Simulation summary

compound  symmetry  method  remark  result
rhombohedral TlGaGe2Te2  R3m, rhombohedral  PET-MAD-S 1.6+D3(BJ) (machine-learned potential)  -  cell volume V (hexagonal axes) 533.0 Å³; number of atoms in the cell 18; volume per atom 29.61 Å³
rhombohedral RhTi3S6  R-3, rhombohedral  r2SCAN meta-GGA  -  cell volume V (hexagonal axes) 517.8 Å³; number of formula units Z 3; volume per atom 17.26 Å³
rhombohedral NaNiAsO4  R-3, rhombohedral  r2SCAN+U+rVV10  -  cell volume V (hexagonal axes, Z = 6) 555.2 Å³
2H-AuAlO2  -  DFT (PBEsol)  -  cell volume V (Z = 2) 88.71 Å³
tetragonal Pd6Au2Zn3Cd  I4mm, tetragonal  HSE06 hybrid DFT  -  cell volume V 368.8 Å³; number of atoms in the cell 24; volume per atom 15.36 Å³
tetragonal Mn15Co4Ga  P4/mmm, tetragonal  r2SCAN meta-GGA  -  cell volume V (20 atoms) 265.4 Å³
H3SBr  R3m  PET-MAD-S 1.6+D3(BJ) (machine-learned potential)  doubtful: it relaxed to a cell whose proportions differ from the given one's by over 8%  cell volume V (hexagonal axes) 226.3 Å³; number of atoms in the cell 15
tetragonal U2Ni2In  P4/mbm, tetragonal  r2SCAN meta-GGA  doubtful  cell volume V (Z = 2) 197.2 Å³
Ir8Ni  I4/mmm  r2SCAN meta-GGA  -  cell volume V 251.3 Å³; number of atoms in the cell 18
Sc7Rh2Bi2  Imm2  r2SCAN meta-GGA  -  cell volume V (22 atoms) 502.9 Å³
Ag2Ir2O5  P1  r2SCAN meta-GGA  -  cell volume V 874.8 Å³; number of formula units Z 8
orthorhombic SrYCr2O8  F222, orthorhombic  r2SCAN+U  -  cell volume V 672.5 Å³; number of atoms in the cell 48; volume per atom 14.01 Å³
trigonal InBN2  P3m1, trigonal  r2SCAN meta-GGA  -  cell volume V (4 atoms) 42.24 Å³
orthorhombic SrCaMgAs2  Cmc21, orthorhombic  HISS  -  cell volume V 533.6 Å³; number of atoms in the cell 20
triclinic BiHg2BeF7  P1, triclinic  HSE06 hybrid DFT  -  cell volume V (11 atoms) 179.0 Å³
rhombohedral Fe3Co2Al3  R3m, rhombohedral  DFT (PBEsol)  -  cell volume V (hexagonal axes, 24 atoms) 267.0 Å³
tetragonal Zr4PdAu  P4/mmm, tetragonal  HSE06 hybrid DFT  -  cell volume V (Z = 1) 123.2 Å³
rhombohedral K2MnSnBr6  R-3, rhombohedral  r2SCAN+U+rVV10  -  cell volume V (hexagonal axes, Z = 3) 972.3 Å³; volume per atom 32.41 Å³
cubic HfRuNiAl  F-43m, cubic  DFT-LDA  -  cell volume V (Z = 4) 223.1 Å³
TaTiW2  P42/mmc  PET-OMat-S (machine-learned potential)  -  cell volume V (16 atoms) 265.5 Å³; volume per atom 16.59 Å³
tetragonal ZrMnAuIn  P4mm, tetragonal  PET-OMat-S (machine-learned potential)  -  cell volume V (4 atoms) 77.27 Å³
triclinic Tc2As3  P-1, triclinic  r2SCAN meta-GGA  -  cell volume V 330.8 Å³; number of atoms in the cell 20
L10-ordered MnGa  -  r2SCAN meta-GGA  -  cell volume V (Z = 1) 27.17 Å³
orthorhombic copper germanium telluride  Imm2, orthorhombic  r2SCAN+rVV10  -  cell volume V (12 atoms) 316.4 Å³; volume per atom 26.37 Å³